- Te2O5 [P21]: r²SCAN+rVV10 unit cell volume (14 atoms) 193.2 Å³, volume per atom 13.80 Å³
- NdCuO2 [R-3m]: DFT-r2SCAN unit cell volume (hexagonal axes) 206.5 Å³, number of formula units Z 3, volume per atom 17.21 Å³
- Al2InSi3C3N3 [P31m]: WC unit cell volume (12 atoms) 133.3 Å³
- Ti2O3 [C2/c]: r²SCAN+U unit cell volume 217.4 Å³, number of atoms in the cell 20
- zinc-blende GaAs [F-43m]: DFT-PBEsol unit cell volume 181.2 Å³, number of formula units Z 4
- LiBe(CO3)F [P63]: DFT-HSE06 unit cell volume 167.2 Å³, number of atoms in the cell 14
- La2PbHfO6 [R-3]: DFT-PBE unit cell volume (hexagonal axes, 30 atoms) 498.0 Å³
- Ge2ClF3 [P-3m1]: r²SCAN+rVV10 unit cell volume (Z = 1) 104.3 Å³
- Li2NbTaO6 [R-3]: SevenNet-l3i5 (machine-learned potential) unit cell volume (hexagonal axes) 331.0 Å³, number of formula units Z 3
- Al4P3As [Cm]: DFT-r2SCAN unit cell volume 336.8 Å³, number of atoms in the cell 16, volume per atom 21.05 Å³
- TaRh2 [Cmmm]: r²SCAN-L unit cell volume 181.9 Å³, number of atoms in the cell 12
- rock salt ScN: MS2 unit cell volume 91.09 Å³, number of formula units Z 4
- Pd3In [Pmmn]: r²SCAN-L unit cell volume (8 atoms) 131.0 Å³, volume per atom 16.37 Å³
- YTiH6 [Fm-3m]: DFT-PBEsol unit cell volume 468.5 Å³, number of atoms in the cell 32
- KCdInCl6 [P312]: DFT-PBEsol unit cell volume (Z = 1) 262.7 Å³
- BaSc2O4 [C2/c]: DFT-r2SCAN unit cell volume 1174 Å³, number of atoms in the cell 84, volume per atom 13.98 Å³